Simulation summary

* Rb2Pt3Se4 (Fmmm, #69): DFT (r2SCAN) ρ 7.09 g/cm3, formation energy with respect to competing phases 5 meV per atom, E_coh 3.98 eV per atom